Simulation summary

r2SCAN with HSE06 band edges run on O-terminated diamond(100) with a TaB overlayer (remark: this method failed its lab check) finished: electron barrier = 3.42 eV, hole barrier = 1.87 eV
r2SCAN+U run on La3Ni2O7 (Cmcm) finished: colour CIELAB (L*) = 39, colour CIELAB (a*) = 3, colour CIELAB (b*) = -5, colour CIELAB (C*) = 6
HISS run on Au1 In2 Pd1, slab model of the (110) surface, thickness t ≈ 12 Å finished: calculated band gap = 0.00 eV
r2SCAN+rVV10 run on cubic ordered Mg0.75Zn0.25Te (P-43m) finished: volume = 32.1 Å³/atom
r2SCAN and r2SCAN+rVV10 run on LaBiS3 (P21/m) finished: static dielectric constant = 37.7
DFT-r2SCAN run on orthorhombic BaY2O4 (barium yttrium oxide) (Pnma) finished: mean linear thermal expansion (1000 K) = 10.9 ppm/K, mean linear thermal expansion (1300 K) = 11.0 ppm/K
DFT-r2SCAN run on tetragonal Al2 Au1 Ca1 Pt1 (P4/nmm) finished: mean Bader basin volume (Ca) = 13.9 Å³, mean Bader basin volume (Pt) = 37.9 Å³, mean Bader basin volume (Au) = 29.1 Å³, mean Bader basin volume (Al) = 8.2 Å³
r2SCAN+SOC run on orthorhombic Cu1 S1 Sc1 Se2 Sr1 (Cmcm) (remark: The undoped crystal's own electrons and holes change the coefficient by 10 μV/K or more up to 10¹⁸ per cm³ at 900 K, and the second set's often at heavier doping and lower temperature too. Those values hang on the gap, and on giving electrons and holes the same relaxation time. r2SCAN usually makes a gap too narrow. HSE06 gives these bands a gap of 1.57 eV) finished: undoped carriers of each sign (600 K) = 5.3e+15 per cm³, undoped carriers of each sign (900 K) = 2.5e+17 per cm³